Simulation summary

r2SCAN meta-GGA run on Nb5Si in Cmmm finished: field gradient Vzz (Si) = 0.35 ×10²¹ V/m², field gradient's asymmetry (Si) = 0.44